Calculated properties

Crystal	Space group	Method	Result
BaNi2B2C2	I4/mmm	PBE	unit cell volume 177.7 Å³; number of formula units Z 2; volume per atom 12.69 Å³
β-K3AlF6	-	MS2	unit cell volume (100 atoms) 1521 Å³